DFT results

crystal & space group & method & result \\
\hline
Rb$_{8}$AuI$_{4}$Cl$_{3}$ & No. 166 & r2SCAN+rVV10 & Bader volume averaged over Rb sites 29.9 Å3; Bader volume averaged over Au sites 51.7 Å3; Bader volume averaged over I sites 61.7 Å3; Bader volume averaged over Cl sites 42.1 Å3 \\
Ca(IO$_{3}$)$_{2}$·H$_{2}$O & No. 14 & r2SCAN meta-GGA & Bader volume averaged over Ca sites 11.8 Å3; Bader volume averaged over H sites 2.0 Å3; Bader volume averaged over I sites 17.0 Å3; Bader volume averaged over O sites 15.6 Å3 \\
potassium neptunium hafnium sulfide (K$_{3}$Np$_{2}$HfS$_{6}$) & No. 12 & r2SCAN+rVV10 & Bader volume averaged over K sites 20.4 Å3; Bader volume averaged over Np sites 21.3 Å3; Bader volume averaged over Hf sites 13.2 Å3; Bader volume averaged over S sites 30.4 Å3 \\
cadmium chromium plutonium oxide (CdCrPuO$_{6}$) & No. 163 & r2SCAN+U & Bader volume averaged over Cd sites 14.4 Å3; Bader volume averaged over Cr sites 7.5 Å3; Bader volume averaged over Pu sites 13.3 Å3; Bader volume averaged over O sites 13.1 Å3 \\
intermetallic LaTiPt$_{2}$Cu & No. 119 & r2SCAN meta-GGA & Bader volume averaged over La sites 20.5 Å3; Bader volume averaged over Ti sites 10.9 Å3; Bader volume averaged over Pt sites 25.1 Å3; Bader volume averaged over Cu sites 15.0 Å3 \\
rubidium molybdenum chloride (Rb$_{3}$Mo$_{2}$Cl$_{9}$) & No. 194 & r2SCAN+U+rVV10 & Bader volume averaged over Rb sites 27.8 Å3; Bader volume averaged over Mo sites 13.7 Å3; Bader volume averaged over Cl sites 30.0 Å3 \\
cesium mercury fluoride (CsHgF$_{5}$) & No. 74 & r2SCAN meta-GGA & Bader volume averaged over Cs sites 35.8 Å3; Bader volume averaged over Hg sites 14.2 Å3; Bader volume averaged over F sites 16.8 Å3 \\
strontium calcium phosphide (Sr$_{8}$CaP$_{6}$) & No. 148 & r2SCAN+rVV10 & Bader volume averaged over Sr sites 21.0 Å3; Bader volume averaged over Ca sites 16.3 Å3; Bader volume averaged over P sites 43.6 Å3 \\
tungstia (WO$_{3}$) & No. 185 & r2SCAN meta-GGA & Bader volume averaged over W sites 8.9 Å3; Bader volume averaged over O sites 14.7 Å3 \\
cesium manganese sulfide (Cs$_{5}$Mn$_{2}$S$_{6}$) & No. 15 & r2SCAN+rVV10 & Bader volume averaged over Cs sites 38.3 Å3; Bader volume averaged over Mn sites 11.9 Å3; Bader volume averaged over S sites 36.1 Å3 \\
Sc$_{2}$PTe & No. 160 & r2SCAN meta-GGA & Bader volume averaged over Sc sites 11.6 Å3; Bader volume averaged over P sites 28.7 Å3; Bader volume averaged over Te sites 35.7 Å3 \\
intermetallic SrLaAuIn & No. 216 & r2SCAN meta-GGA & Bader volume averaged over Sr sites 19.7 Å3; Bader volume averaged over La sites 25.7 Å3; Bader volume averaged over Au sites 36.0 Å3; Bader volume averaged over In sites 37.0 Å3 \\
yttrium iridium germanide (Y$_{3}$IrGe$_{3}$) & No. 12 & r2SCAN meta-GGA & Bader volume averaged over Y sites 16.3 Å3; Bader volume averaged over Ir sites 25.4 Å3; Bader volume averaged over Ge sites 24.9 Å3 \\
intermetallic Ti$_{3}$CrCo$_{2}$ & No. 123 & r2SCAN meta-GGA & Bader volume averaged over Ti sites 10.3 Å3; Bader volume averaged over Cr sites 17.0 Å3; Bader volume averaged over Co sites 16.9 Å3 \\
intermetallic Co$_{5}$PdPt$_{2}$ & No. 139 & r2SCAN meta-GGA & Bader volume averaged over Co sites 10.6 Å3; Bader volume averaged over Pd sites 14.2 Å3; Bader volume averaged over Pt sites 17.3 Å3 \\
ordered Cs$_{0.5}$Na$_{0.5}$BeF$_{3}$ & No. 15 & r2SCAN meta-GGA & Bader volume averaged over Cs sites 32.0 Å3; Bader volume averaged over Na sites 8.9 Å3; Bader volume averaged over Be sites 1.3 Å3; Bader volume averaged over F sites 16.0 Å3 \\
niobium zinc nitride (Nb$_{3}$Zn$_{2}$N) & No. 213 & r2SCAN meta-GGA & Bader volume averaged over Nb sites 14.8 Å3; Bader volume averaged over Zn sites 15.2 Å3; Bader volume averaged over N sites 10.1 Å3 \\
C$_{15}$H$_{20}$BrNO$_{3}$ & No. 4 & r2SCAN+rVV10 & Bader volume averaged over C sites 9.4 Å3; Bader volume averaged over H sites 5.9 Å3; Bader volume averaged over O sites 15.9 Å3; Bader volume averaged over N sites 12.4 Å3; Bader volume averaged over Br sites 33.8 Å3 \\
defect chalcopyrite cadmium gallium sulfide & No. 82 & r2SCAN meta-GGA & Bader volume averaged over Cd sites 20.0 Å3; Bader volume averaged over Ga sites 12.5 Å3; Bader volume averaged over S sites 28.7 Å3 \\
C$_{15}$H$_{7}$N$_{3}$S$_{2}$ & No. 11 & r2SCAN+rVV10 & Bader volume averaged over C sites 10.6 Å3; Bader volume averaged over H sites 6.8 Å3; Bader volume averaged over N sites 22.4 Å3; Bader volume averaged over S sites 22.8 Å3 \\
intermetallic La$_{2}$AgZn$_{7}$ & No. 115 & r2SCAN meta-GGA & Bader volume averaged over La sites 23.3 Å3; Bader volume averaged over Ag sites 22.0 Å3; Bader volume averaged over Zn sites 18.4 Å3 \\
strontium metaphosphate (SrP$_{2}$O$_{6}$) & No. 4 & r2SCAN meta-GGA & Bader volume averaged over Sr sites 17.4 Å3; Bader volume averaged over P sites 2.8 Å3; Bader volume averaged over O sites 17.3 Å3 \\
lanthanum copper silicide (LaCuSi) & No. 71 & r2SCAN meta-GGA & Bader volume averaged over La sites 22.4 Å3; Bader volume averaged over Cu sites 18.6 Å3; Bader volume averaged over Si sites 23.3 Å3 \\
Rh5Ge2As & Pbam & r2SCAN meta-GGA & Bader volume averaged over Rh sites 15.4 Å3; Bader volume averaged over Ge sites 12.5 Å3; Bader volume averaged over As sites 13.2 Å3 \\
rubidium magnesium plutonium oxide (Rb$_{2}$MgPu$_{3}$O$_{12}$) & No. 2 & r2SCAN+U & Bader volume averaged over Rb sites 30.9 Å3; Bader volume averaged over Mg sites 4.6 Å3; Bader volume averaged over Pu sites 13.5 Å3; Bader volume averaged over O sites 16.4 Å3 \\
CuGaAl4 & I41/amd & r2SCAN meta-GGA & Bader volume averaged over Cu sites 28.9 Å3; Bader volume averaged over Ga sites 30.6 Å3; Bader volume averaged over Al sites 10.7 Å3 \\
LaAu2Zn3 & P6/mmm & r2SCAN meta-GGA & Bader volume averaged over La sites 22.4 Å3; Bader volume averaged over Au sites 22.2 Å3; Bader volume averaged over Zn sites 16.0 Å3 \\
intermetallic BaCuIn$_{3}$ & No. 107 & r2SCAN meta-GGA & Bader volume averaged over Ba sites 27.9 Å3; Bader volume averaged over Cu sites 20.3 Å3; Bader volume averaged over In sites 27.9 Å3 \\
intermetallic LaCu$_{2}$Al & No. 194 & r2SCAN meta-GGA & Bader volume averaged over La sites 24.6 Å3; Bader volume averaged over Cu sites 20.5 Å3; Bader volume averaged over Al sites 13.8 Å3 \\
intermetallic Sc$_{5}$Ir$_{6}$In & No. 71 & r2SCAN meta-GGA & Bader volume averaged over Sc sites 9.3 Å3; Bader volume averaged over Ir sites 22.9 Å3; Bader volume averaged over In sites 14.6 Å3 \\
RbHgBeF6 & C2 & r2SCAN meta-GGA & Bader volume averaged over Rb sites 27.4 Å3; Bader volume averaged over Hg sites 16.3 Å3; Bader volume averaged over Be sites 1.3 Å3; Bader volume averaged over F sites 16.0 Å3 \\
palladium vanadium oxide (PdV$_{3}$O$_{9}$) & No. 15 & r2SCAN meta-GGA & Bader volume averaged over Pd sites 12.0 Å3; Bader volume averaged over V sites 7.8 Å3; Bader volume averaged over O sites 17.0 Å3 \\